DFT results

At the r2SCAN+D3(BJ) level, Be3 S2 Se1 (C2/m) shows a unit cell volume (Z = 4) of 397.2 Å³ and a volume per atom of 16.55 Å³. At the DFT (r2SCAN) level, H2 O4 P1 Rb1 (I-42d) shows a unit cell volume of 415.7 Å³, a number of atoms in the cell of 32 and a volume per atom of 12.99 Å³. According to DFT (PBEsol), fcc Cu has a unit cell volume (4 atoms) of 45.29 Å³. According to DFT (r2SCAN), Te (C2/m) has a unit cell volume of 196.2 Å³ and a number of atoms in the cell of 6.